First-principles data

When HfTeH2 [R3m] is calculated with PET-OMAD-S (machine-learned potential), the elastic constant C44 is 58.47 GPa, the Poisson's ratio (Hill average) is 0.171, the longitudinal speed of sound in a polycrystal is 4.474 km/s, the transverse speed of sound in a polycrystal is 2.818 km/s and the elastic Debye temperature is 390.2 K.
When Mg5Cu3 [Cmmm, #65] is calculated with TM, the density of states within about 0.2 eV of the Fermi level is 0.297 states/eV per atom.
We ran r2SCAN meta-GGA on Ba2CdRuO6 [C2/m, #12] and found that its net magnetic moment is 0.20 μB per atom.
When Mn2CrTe6 [P-31m, #162] is calculated with r2SCAN + SOC, the magnetic anisotropy constant is 0.53 MJ/m³ and the magnetic anisotropy energy is 0.26 meV per magnetic atom.
When HfPdNi [I4mm] is calculated with DFT (PBEsol), the lowest optical phonon at the zone centre (negative if imaginary) is 139.4 cm⁻¹.
We ran r2SCAN meta-GGA on Y2Cu3Zn4 [Fmmm, #69] and found that its colour CIELAB (L*) is 87, its colour CIELAB (a*) is 0.00, its colour CIELAB (b*) is 1 and its colour CIELAB (C*) is 1.
We ran r2SCAN meta-GGA on CaNiPt3B [Cmmm] and found that its field gradient's asymmetry (Ni) is 0.94, its quadrupole coupling size (Ni) is 8.93 MHz and its highest NQR line (Ni) is 5.08 MHz.
We ran r2SCAN meta-GGA on HfMoN2 [Pnma, #62] and found that its formation energy is -1.26 eV per atom.
When Li2NpSnCl8 [P-1] is calculated with r2SCAN+rVV10, the effective density of valence states at 300 K is 3.7e+19 per cm³, the distance to the next valence band of its spin is 0.55 eV and the distance to the valence top of the other spin is 0.20 eV.
We ran r2SCAN+rVV10 with HSE06 band edges on Ti (10-10) [P6_3/mmc] on top of LiTaO3 (11-20) [R3c] (remark: this method failed a lab check: a barrier's change between two metals on one substrate) and found that its electron barrier is 0.35 eV and its hole barrier is 4.89 eV.
When Mn4P6N12S [I-43m, #217] is calculated with r2SCAN meta-GGA, the Neel temperature is 12 K, the mean field temperature is 82 K, the Curie Weiss temperature is -262 K, the magnon bandwidth is 9.3 meV and the fastest magnon speed is 4.3 km/s.
We ran r2SCAN+rVV10 with HSE06 band edges on substitutional Al on the Zn site in HgZn2Se3 [Cc, #9] (under growth conditions most conducive to the defect, on the 4a site at (0.0, 0.42, 0.0)) and found that its formation energy with Fermi level in mid gap is -0.13 eV.
When Mg4PdSn [C2/c, #15] is calculated with r2SCAN meta-GGA, the plasma frequency is 3.89 eV, the rms Fermi velocity is 6.22 ×10⁵ m/s, the resistivity times mean free path is 21.8 ×10⁻¹⁶ Ω m², the lowest plasma frequency is 3.49 eV, the highest plasma frequency is 4.33 eV and the resistivity times mean free path along best axis is 18.5 ×10⁻¹⁶ Ω m².
When holes in BaPdS2 [Cmcm] is calculated with r2SCAN + SOC (remark: The undoped crystal's own electrons and holes change the coefficient by 10 μV/K or more up to 10¹⁸ per cm³ at 300 K, up to 10¹⁹ at 600 K and up to 10²⁰ at 900 K, and the second set's often at heavier doping and lower temperature too. Those values, of which some even have their sign reversed, hang on the gap, and on giving electrons and holes the same relaxation time. r2SCAN usually makes a gap too narrow. HSE06 gives these bands a gap of 1.19 eV), the Seebeck coefficient at 900 K (doping 1e+18 per cm³) is -111 μV/K, the Seebeck coefficient at 900 K (doping 1e+19 per cm³) is -76 μV/K, the Seebeck coefficient at 900 K (doping 1e+20 per cm³) is 188 μV/K and the Seebeck coefficient at 900 K (doping 1e+21 per cm³) is 147 μV/K.
When Sr3Zn2In2 [C2/m, #12] is calculated with r2SCAN meta-GGA, the plasma frequency is 3.20 eV, the rms Fermi velocity is 4.54 ×10⁵ m/s, the resistivity times mean free path is 23.4 ×10⁻¹⁶ Ω m², the lowest plasma frequency is 1.99 eV, the highest plasma frequency is 4.44 eV and the resistivity times mean free path along best axis is 13.5 ×10⁻¹⁶ Ω m².
When Sr(NH2)2 [I41/amd] is calculated with r2SCAN meta-GGA, the electrons per atom (filled shells, N 2p) is 4.5, the band centre from the valence band top (filled shells, N 2p) is -2.60 eV, the electrons per atom (filled shells, H 1s) is 0.4 and the band centre from the valence band top (filled shells, H 1s) is -5.78 eV.